DFT results

## cerium copper germanide (CeCu2Ge2) (space group I4/mmm)
LDA results
total magnetic moment: 0.46 μB per formula unit

## V2MoO6 (space group P-31m)
HSE03 results
remark: another spin order may be lower
net moment: 4.00 μB/formula unit

## cesium barium manganese bromide (Cs2BaMnBr6) (space group P-3m1)
HSE06 results
remark: another spin order may be lower
net magnetic moment: 5.0 μB/formula unit

## ScSnCl4F (space group C2)
r2SCAN+rVV10 results
total moment μ_tot: 0.00 μB per formula unit

## AcCuOS (space group P4/nmm)
r²SCAN results
magnetic moment: 0.00 μB per formula unit

## cobalt tin antimonide (CoSn3Sb3) (space group P1)
r2SCAN+rVV10 results
total spin moment per formula unit: 0.00 μB

## potassium cadmium nickel fluoride (K2CdNiF6) (space group Fm-3m)
r²SCAN results
net magnetic moment per f.u.: 0.00 μ_B

## orthorhombic PdSe2 (space group Pbca)
r²SCAN results
magnetic moment per formula unit: 0.00 μB

## Ti9SiO20 (space group Cmmm)
r2SCANh results
total moment μ_tot: 0.00 μB per formula unit

## SbP3N6 (space group P-43m)
r2SCAN+rVV10 results
net moment: 0.00 μB/formula unit

## CoZn5 intermetallic (space group Cmmm)
r²SCAN results
total magnetic moment: 0.00 μB/formula unit

## NiOF3 (space group P-1)
r2SCAN+U+rVV10 results
total magnetic moment per formula unit: 0.00 μB

## Th2Rh2Hg intermetallic (space group P4/mbm)
rev-vdW-DF2 results
total spin moment per formula unit: 0.00 μB

## Hf5GeC4 (space group P63/mmc)
PBE results
magnetic moment: 0.00 μB per formula unit

## silver titanium fluoride (AgTiF6) (space group P-1)
r2SCAN+U results
magnetic moment per formula unit: 0.00 μB

## La2Co4Cu5Ag intermetallic (space group Pmmm)
r²SCAN results
total spin moment: 0.00 μB/formula unit

## Sr2Pb (space group Pnma)
r2SCAN+rVV10 results
total spin moment: 0.00 μB per formula unit

## calcium nickel rhodium germanide (Ca2Ni4RhGe3) (space group P-4m2)
r²SCAN results
net magnetic moment: 0.61 μB per formula unit

## Ti4CoCu8Al3 (space group P4/mmm)
r²SCAN results
remark: another spin order may be lower
total moment μ_tot: 5.19 μB per formula unit

## La4Ge4O5N6 (space group P213)
PBEsol results
net moment per formula unit: 0.00 μB

## silver rhenium nitride (AgRe2N4) (space group I-42m)
r²SCAN results
total magnetic moment: 0.00 μB per formula unit

## Ba2LaTeO6 (space group I4/m)
r²SCAN results
net magnetic moment: 0.51 μB/formula unit

## Fe3Co3Ni2 intermetallic (space group Pmmm)
optB88-vdW results
net magnetic moment: 13.87 μB/formula unit

## Sr2PbMnO6 (space group P-3m1)
PBEsol results
remark: not the ground state
magnetic moment: 3.0 μB per formula unit